Computed values

r2SCAN+U gives O$_{5}$SiVZn [P$\bar{1}$, no. 2] an electron DOS effective mass of 3.3 m_e, an effective DOS N$_{c}$ (T = 300 K) of 1.5e+20 per cm³, an energy separation to the next conduction band of the same spin of 0.06 eV, an energy separation to the opposite-spin conduction band minimum of 0.81 eV, a hole effective mass m$_{h}$* of 4.4 m_e and a m$_{h}$* (DOS) of 5.2 m_e.
r2SCAN+rVV10 predicts that LiPSc$_{2}$Se$_{2}$ [P$\bar{3}$m1, no. 164] has a calculated energy band gap of 0.32 eV.
HSE06 + SOC gives CdHgTe$_{2}$ [Cm, no. 8] an intrinsic S at T = 300 K (DOS scattering model) of -736 μV K⁻¹, an intrinsic S at T = 600 K (DOS scattering model) of -354 μV K⁻¹ and an intrinsic S at T = 900 K (DOS scattering model) of -231 μV K⁻¹.
r2SCAN gives AgInLaY [F$\bar{4}$3m, no. 216] a CIELAB lightness of 76, a redness (a*) of 2, a b* value of -4 and a C* (CIELAB color) of 4.
r2SCAN predicts that Fe$_{2}$SbSe$_{3}$ [Pm, no. 6] has a number of electrons in occupied 4p states per Se atom of 4.6 and a mean energy of the filled selenium 4p states measured from the Fermi level of -3.55 eV.
r2SCAN gives Ca$_{2}$CoGe$_{4}$Ir$_{3}$ [P$\bar{4}$m2, no. 115] an unsigned quadrupole coupling constant (QCC) of Co of 41.9 MHz and a highest Co NQR frequency of 8.98 MHz.
PBEsol predicts that Co$_{2}$NiPd(100) surface [I$\bar{4}$m2, no. 119] (slab thickness = 7.3 Å) has an electron work function of 4.90 eV.
PBEsol predicts that ZnSc2O [R-3m] (on the lattice of MgSc2O) has an average DOS within approximately ±0.2 eV of the Fermi level of 0.702 states/eV per atom, a Fermi velocity averaged over the Fermi surface of 2.822 10⁵ m/s, a modulus of rigidity (Hill average) of 34.69 GPa, a Young's modulus E in the Hill approximation of 85.63 GPa, an elastic stiffness coefficient c$_{11}$ of 141.1 GPa and an elastic stiffness coefficient c$_{12}$ of 26.23 GPa.
r2SCAN gives F$_{2}$Mn$_{2}$OSe$_{2}$Sr$_{2}$(105) surface [I4/mmm, no. 139] (remark: may be polar) a surface energy of 0.81 J m-2.
r2SCAN predicts that AsPS$_{2}$Zr$_{2}$ [Imm2, no. 44] has a principal component of the electric field gradient at the zirconium site of -2.35 ×10²¹ V/m², an asymmetry parameter η of the Zr EFG tensor of 0.61, an unsigned quadrupole coupling constant (QCC) of Zr of 10.0 MHz, a highest Zr NQR frequency of 2.83 MHz, a principal component of the electric field gradient at the arsenic site of 18.3 ×10²¹ V/m² and an asymmetry parameter η of the As EFG tensor of 0.59.
r2SCAN gives Pd$_{4}$Sb$_{4}$Zr$_{3}$ [I$\bar{4}$2m, no. 121] a maximum longitudinal piezoelectric modulus e of 0.09 C/m², a maximum longitudinal piezoelectric strain coefficient of 0.8 pC/N, a largest piezoelectric shear constant d of 1.5 pC/N, an absolute hydrostatic piezoelectric constant d$_{h}$ of 0.0 pC/N, a longitudinal piezoelectric g constant maximised over direction of 4.7 mV m/N and a maximum piezoelectric coupling k² for the thickness mode of 0.0 %.
PBEsol predicts that InNi$_{2}$ [Cmcm, no. 63] has a calculated energy band gap of 0.00 eV.
r2SCAN with HSE06 band edges gives Mg on La's site in La3InO6 [Cmc21] (site 8b at 0.2 0.39 0.04) (remark: further charges may be stable) a no-phonon line energy for electron trapping by the defect in charge state 0 of 3.10 eV and a mean phonon energy ħω for electron capture at q = 0 of 50 meV.
r2SCAN with HSE06 band edges predicts that F on O's site in ferroelectric LiNbO3 [R3c] (remark: further charges may be stable) has a full width at half maximum of the emission band at 300 K for hole capture at charge 0 of 0.64 eV.
HISS predicts that the (010) surface of Fe3Si4 [C2/m] (3.6 Å film) has a calculated energy band gap of 0.00 eV.
r2SCAN+rVV10 predicts that KNa$_{2}$RbS$_{2}$ [P4mm, no. 99] has a S c-axis RMS displacement at 298 K of 0.125 angstrom and a √⟨u_⊥c²⟩ of S at 298 K of 0.119 angstrom.
HSE06 predicts that O on P's site next to interstitial H in zinc-blende GaP [F-43m] has a net spin magnetic moment m$_{s}$ at defect charge +2 of 0 Bohr magnetons and a net spin magnetic moment m$_{s}$ at defect charge 0 of 0 Bohr magnetons.
PBEsol gives AgAlIn$_{4}$Se$_{8}$ [P$\bar{4}$2m, no. 111] a lowest zone-center optical phonon frequency (negative if imaginary) of 33.68 cm-1, a κ$_{l}$,avg (300 K) of 1.872 W m⁻¹ K⁻¹, a phonon thermal conductivity κ$_{ph}$ in the plane normal to c at 300 K of 2.303 W m⁻¹ K⁻¹, a c-axis lattice thermal conductivity at 300 K of 1.011 W m⁻¹ K⁻¹ and a direction-averaged lattice contribution to the thermal conductivity at 300 K with every element isotopically pure of 1.885 W m⁻¹ K⁻¹.
r2SCAN+U gives Bi$_{3}$MnO$_{6}$ [Cmc2$_{1}$, no. 36] an a-axis hole mass m$_{h}$,a of 1.1 m_e, an effective mass of holes in the b direction of 1.2 m_e and a m$_{h}$* along c of 12 m_e.
r2SCAN gives AlAuCa [P4/nmm, no. 129] a calculated electronic band gap E$_{g}$ with SOC included of 0.00 eV.
r2SCAN predicts that Rb3KI4 [Cmmm] (-2% biaxial strain in the (001) plane) has a mean atomic volume of 48.0 Å^3/atom.
r2SCAN gives CdNi$_{4}$P$_{3}$ [Imm2, no. 44] a principal component of the electric field gradient at the cadmium site of 3.82 ×10²¹ V/m² and an asymmetry parameter η of the Cd EFG tensor of 0.21.
r2SCAN with HSE06 band edges predicts that interstitial F in YSnF7 [P21/c] has a (+/0) CTL above the VBM of 1.06 eV, a (+/0) CTL below the CBM of 6.61 eV, a (0/-) CTL above the VBM of 2.17 eV and a (0/-) CTL below the CBM of 5.49 eV.
r2SCAN+rVV10 gives MgIn2Se4 [R-3m] a NN In–Se separation of 2.50 angstrom and a NN Mg–Se separation of 2.71 angstrom.
r2SCAN predicts that BaO$_{5}$Zn$_{4}$ [Cmmm, no. 65] has a net spin moment of 0.00 μB per atom.
revPBE0 predicts that Ca$_{2}$GeS$_{4}$ [P2$_{1}$/m, no. 11] (uniaxial strain ∥ [001]: +2.4%) has a calculated energy band gap of 4.09 eV.
r2SCAN gives AgAlGaMg$_{2}$ [P2$_{1}$/m, no. 11] a number of electrons in occupied 3p states per Al atom of 2.5 and a mean energy of the filled aluminum 3p states measured from the Fermi level of -3.81 eV.
r2SCAN+rVV10 shifted to the HSE06 gap predicts that C$_{16}$H$_{17}$BrN$_{2}$O$_{4}$ [P$\bar{1}$, no. 2] has a static refractive index n(0) of 1.78, a high-frequency relative permittivity of 3.18, a 589 nm refractive index of 1.86, a long-wavelength refractive-index anisotropy of 0.302, a birefringence Δn at 589 nm of 0.420 and an Abbe number (ν$_{d}$) of 12.
r2SCAN + SOC gives electrons in hexagonal antiperovskite Ba3SbN [P63/mmc] (remark: The undoped crystal's own electrons and holes change the coefficient by 10 μV/K or more up to 10¹⁸ per cm³ at 900 K, and the second set's often at heavier doping and lower temperature too. Those values hang on the gap, and on giving electrons and holes the same relaxation time. r2SCAN usually makes a gap too narrow. HSE06 gives these bands a gap of 1.30 eV) a thermopower at 300 K for a doping level of 1e+18 cm⁻³ of -444 μV K⁻¹, a thermopower at 300 K for a doping level of 1e+19 cm⁻³ of -254 μV K⁻¹, a thermopower at 300 K for a doping level of 1e+20 cm⁻³ of -101 μV K⁻¹ and a thermopower at 300 K for a doping level of 1e+21 cm⁻³ of -43 μV K⁻¹.
r2SCAN+rVV10 gives the point defect Vac$_{\mathrm{Sb}}^{0}$ in BiS$_{3}$Sb [Pnma, no. 62] (Sb-rich growth conditions) a formation energy before relaxation of 4.48 eV and a change in total magnetic moment of 1 Bohr magnetons.
r2SCAN+rVV10 shifted to the HSE06 gap gives GeRbS$_{3}$Y [P2$_{1}$/m, no. 11] a principal index of refraction at λ = 589 nm with vibration direction 20° from c of 2.34, a refractive index for 589 nm light polarised at an angle of 40° to the a-axis of 2.59 and a refractive index n along [010] at λ = 589 nm of 3.19.
HSE06+D3 gives a nanosheet of Ga$_{2}$STe [P$\bar{3}$m1, no. 164] (1-layer) a cleavage energy of 0.20 J m-2.